First-principles data

With HSE06, we obtain for MgCd3Zn2O6 in R3 a theoretical maximum gap around the Fermi energy of 1.813 eV and a theoretical energy gap between occupied and unoccupied states of 1.813 eV.